DFT results

When LiCuTi4S8 (space group F-43m) is calculated with GFN1-xTB (tight binding), the cell volume V (Z = 4) is 971.1 Å³.

We ran PBEsol on AlSb (space group Pa-3) and found that its cell volume V (16 atoms) is 424.8 Å³.

We ran PBEsol on tetragonal CoCu<sub>3</sub>Al<sub>2</sub> (space group P4mm) and found that its cell volume V is 71.36 Å³, its number of atoms in the cell is 6 and its volume per atom is 11.89 Å³.

We ran r2SCANh on triclinic Lu<sub>4</sub>Hf<sub>3</sub>O<sub>12</sub> (space group P-1) and found that its cell volume V is 239.2 Å³, its number of atoms in the cell is 19 and its volume per atom is 12.59 Å³.

We ran PBE on hexagonal CaIn<sub>2</sub>SbP (space group P6<sub>3</sub>mc) and found that its cell volume V (Z = 2) is 292.1 Å³.

We ran PBEsol0 on rhombohedral Pb<sub>3</sub>MgGeTe<sub>5</sub> (space group R3m) and found that its cell volume V (hexagonal axes) is 904.6 Å³ and its number of atoms in the cell is 30.

When tetragonal Ti<sub>2</sub>CN (space group P4/mmm) is calculated with GFN1-xTB (tight binding), the cell volume V is 38.06 Å³ and the number of atoms in the cell is 4.

We ran PBEsol on tetragonal TiFe<sub>2</sub>Zn (space group P4/mmm) (remark: doubtful) and found that its cell volume V (Z = 1) is 49.11 Å³.